## triclinic Cu₂Mg(PO₄)₂ in P1
r2SCAN results
specific isochoric heat capacity c_v at T = 298 K: 0.629 J g⁻¹ K⁻¹

## orthorhombic Sm(SeO₃)Cl in Pnma
r2SCAN results
specific isochoric heat capacity c_v at T = 298 K: 0.388 J g⁻¹ K⁻¹

## trigonal CsK₂Yb(PO₄)₂ in P-3m1
r2SCAN results
specific isochoric heat capacity c_v at T = 298 K: 0.446 J g⁻¹ K⁻¹

## Ca3BN3 in P63/m
r2SCAN results
specific isochoric heat capacity c_v at T = 298 K: 0.729 J g⁻¹ K⁻¹

## monoclinic MgSn(AsO₄)₂ in C2/m
r2SCAN results
specific isochoric heat capacity c_v at T = 298 K: 0.505 J g⁻¹ K⁻¹

## SrAg2TiS4 in I222
r2SCAN results
specific isochoric heat capacity c_v at T = 298 K: 0.385 J g⁻¹ K⁻¹

## cubic Na₆CaI₈ in Fm-3m
r2SCAN+rVV10 results
specific isochoric heat capacity c_v at T = 298 K: 0.307 J g⁻¹ K⁻¹

## orthorhombic BaDy₂CuO₅ in Pnma
r2SCAN results
specific isochoric heat capacity c_v at T = 298 K: 0.311 J g⁻¹ K⁻¹

## SrGe(BO3)2 in R-3
r2SCAN results
specific isochoric heat capacity c_v at T = 298 K: 0.556 J g⁻¹ K⁻¹

## tetragonal AgInGeTe₄ in I-4
r2SCAN+rVV10 results
specific isochoric heat capacity c_v at T = 298 K: 0.210 J g⁻¹ K⁻¹

## SrZn2P2 in P-3m1
r2SCAN results
specific isochoric heat capacity c_v at T = 298 K: 0.412 J g⁻¹ K⁻¹

## orthorhombic MgO in Ibam
r2SCAN results
specific isochoric heat capacity c_v at T = 298 K: 0.897 J g⁻¹ K⁻¹

## CuSeO3 in P21/c
r2SCAN+rVV10 results
specific isochoric heat capacity c_v at T = 298 K: 0.500 J g⁻¹ K⁻¹

## orthorhombic Cd₄OS₃ in Pmn2₁
r2SCAN results
specific isochoric heat capacity c_v at T = 298 K: 0.323 J g⁻¹ K⁻¹

## monoclinic SrGa₂O₄ in P2₁/c
r2SCAN results
specific isochoric heat capacity c_v at T = 298 K: 0.462 J g⁻¹ K⁻¹

## triclinic Cu₂WO₄ in P-1
r2SCAN results
specific isochoric heat capacity c_v at T = 298 K: 0.361 J g⁻¹ K⁻¹